Within r2SCAN, Cs3Ta(O2)4 in I-42m is found to have a cell volume (24 atoms) of 458.4 Å³ and a volume per atom of 19.10 Å³.